formula & space group & theory & result \\
\hline
Ni$_3$SnN & Pm-3m & PBEsol & cell volume (5 atoms) 57.01 Å³; volume per atom 11.40 Å³ \\
WGe$_2$ & I4/mmm & SevenNet-0 (machine-learned potential) & unit-cell volume 93.07 Å³; number of atoms in the cell 6; volume per atom 15.51 Å³ \\
Co2AgGa2 & P-3m1 & LDA & unit cell volume 68.35 Å³; number of formula units Z 1; volume per atom 13.67 Å³ \\
Ga$_4$GeO$_4$ & Cmc2$_1$ & r2SCAN & cell volume 608.1 Å³; number of formula units Z 4 \\
cubic NbC & - & WC & volume of the unit cell 88.45 Å³; number of atoms in the cell 8 \\
clinopyroxene MgGeO3 & C2/c & MACE-MPA-0 (machine-learned potential) & cell volume (Z = 8) 453.8 Å³; volume per atom 11.34 Å³ \\
Zr$_2$Mo$_3$Ir & R-3m & r2SCAN+rVV10 & unit-cell volume (hexagonal axes) 317.4 Å³; number of formula units Z 3 \\
Ba2IrAgC & P4/mmm & SOGGA & volume of the unit cell 126.4 Å³; number of atoms in the cell 5 \\
EuPbTi2O6 & I-42m & MACE-MPA-0 (machine-learned potential) & unit-cell volume 247.9 Å³; number of atoms in the cell 20 \\
Hf$_2$TaMoSi$_2$ & Pmn2$_1$ & r2SCAN & volume of the conventional unit cell 203.4 Å³; number of atoms in the cell 12 \\
InBN$_2$ & P-6m2 & rev-vdW-DF2 & cell volume V (Z = 1) 60.95 Å³ \\
Li$_{11}$Ge$_2$Si$_2$ & C2/m & r2SCAN+rVV10 & unit cell volume 443.7 Å³; number of formula units Z 2 \\
CuSeF$_6$ & P-1 & r2SCAN & unit cell volume 103.3 Å³; number of atoms in the cell 8 \\
TiAl$_2$GaO$_6$ & R3 & PBEsol & unit cell volume (hexagonal axes) 281.6 Å³; number of atoms in the cell 30; volume per atom 9.386 Å³ \\
TiMoP2 & P-6m2 & PBEsol & cell volume 57.52 Å³; number of atoms in the cell 4 \\
CaMg2La & Fm-3m & PBEsol & unit cell volume 481.4 Å³; number of formula units Z 4 \\